Simulation summary

ZnHgSTe (R3m, #160); r²SCAN; volume of the conventional unit cell (hexagonal axes, 12 atoms) 325.4 Å³; volume per atom 27.12 Å³
NpCuCaSe₃ (Cmcm, #63); r²SCAN; volume of the conventional unit cell (Z = 4) 585.1 Å³
SnSi₈C (R3m, #160); PBEsol; cell volume (hexagonal axes, 30 atoms) 575.9 Å³
Al₇P₂As₃Sb₂ (R3m, #160); r²SCAN; unit cell volume (hexagonal axes) 1005 Å³; number of atoms in the cell 42